PBEsol predicts that TiSiC2 (R3m) (at 3 GPa) has a frequency of the lowest Γ-point optical mode (negative values denote imaginary frequencies) of 161.8 cm-1, an average κL at room temperature of 107.2 W/(m·K), a κL (⊥ c, 300 K) of 131.7 W/(m·K), a lattice thermal conductivity κL along c at room temperature of 58.19 W/(m·K) and a mean phonon thermal conductivity κph at room temperature, excluding phonon-isotope scattering of 118.9 W/(m·K).
r²SCAN predicts that ordered SrGaAlTe0.5S3.5 (Cm, No. 8) (under uniaxial strain of -2.4% in the [100] direction) has a static relative permittivity of 9.1.
r2SCAN+rVV10 gives melt-quenched amorphous Sb44Te56 (remark: a learned potential made the glass) a mean Born charge of Sb of 2.91 e and a mean Born charge of Te of -2.29 e.
r2SCAN+rVV10 gives NaHg2OsO4 (I-4m2) a size of the spin moment per osmium atom with spin-orbit interaction included of 0.31 μ_B.